Calculated properties

When Sc6TeO12 (R-3) is calculated with GGA-PBEsol, the cell volume V (hexagonal axes) is 643.8 Å³, the number of formula units Z is 3 and the volume per atom is 11.30 Å³.